DFT results

AlB in R3m
functional: HISS
cell volume (hexagonal axes): 132.1 Å³
number of formula units Z: 6

orthorhombic CuIrMo2 in Pmm2
functional: r2SCAN
cell volume (4 atoms): 56.86 Å³